Task: estimate the r²SCAN+rVV10 result for orthorhombic strontium selenogallate (space group Cccm, orthorhombic).
Answer: mean Bader charge on strontium atoms 1.56 e, mean Bader charge on gallium atoms 1.08 e and mean Bader charge on selenium atoms -0.93 e

Task: estimate the DFT-r2SCAN result for orthorhombic La2PdAu3 (space group Pmm2, orthorhombic).
Answer: mean Bader charge on lanthanum atoms 1.66 e, mean Bader charge on palladium atoms -0.75 e and mean Bader charge on gold atoms -0.85 e

Task: estimate the DFT-r2SCAN result for cubic TiMnFeSn (space group F-43m, cubic).
Answer: mean Bader charge on titanium atoms 1.07 e, mean Bader charge on manganese atoms -0.04 e, mean Bader charge on iron atoms -0.38 e and mean Bader charge on tin atoms -0.65 e

Task: estimate the DFT-r2SCAN result for TaOsSb (space group F-43m).
Answer: mean Bader charge on tantalum atoms 1.40 e, mean Bader charge on osmium atoms -1.50 e and mean Bader charge on antimony atoms 0.10 e

Q: What does r²SCAN+rVV10 give for monoclinic C15H16O2 (space group P21, monoclinic)?
A: The mean Bader charge on carbon atoms is 0.13 e, the mean Bader charge on hydrogen atoms is 0.03 e and the mean Bader charge on oxygen atoms is -1.20 e.

Task: estimate the DFT-r2SCAN result for orthorhombic Ba2PtAu (space group Amm2, orthorhombic).
Answer: mean Bader charge on barium atoms 1.23 e, mean Bader charge on platinum atoms -1.37 e and mean Bader charge on gold atoms -1.09 e

Task: estimate the DFT-r2SCAN result for orthorhombic U2CoC2H (space group Immm, orthorhombic).
Answer: mean Bader charge on uranium atoms 1.81 e, mean Bader charge on cobalt atoms 0.07 e, mean Bader charge on carbon atoms -1.62 e and mean Bader charge on hydrogen atoms -0.44 e

Task: estimate the r²SCAN+rVV10 result for rhombohedral BaPb3I8 (space group R-3m, rhombohedral).
Answer: mean Bader charge on barium atoms 1.46 e, mean Bader charge on lead atoms 1.01 e and mean Bader charge on iodine atoms -0.56 e